{"formula": "Be5Ti4Si3", "sg": "Amm2", "xc": "r²SCAN", "bulk elastic modulus [GPa]": 152}
{"formula": "Bi2Cu2ZrO4S2", "sg": "I4/mmm", "xc": "r²SCAN", "bulk elastic modulus [GPa]": 122}
{"formula": "Ir5Ru", "sg": "Cmmm", "xc": "r²SCAN", "bulk elastic modulus [GPa]": 374}
{"formula": "V3SiC", "sg": "Pnma", "xc": "r²SCAN", "bulk elastic modulus [GPa]": 229}
{"formula": "PbSi8C", "sg": "R3m", "xc": "r²SCAN", "bulk elastic modulus [GPa]": 86}
{"formula": "AuNi2Ta", "sg": "I-4m2", "xc": "r²SCAN", "bulk elastic modulus [GPa]": 227}
{"formula": "MoCu3Te4", "sg": "P-43m", "xc": "r2SCAN+rVV10", "bulk elastic modulus [GPa]": 31}
{"formula": "In4BAs4Sb", "sg": "R3m", "xc": "MACE-MPA-0 (machine-learned potential)", "bulk elastic modulus [GPa]": 56}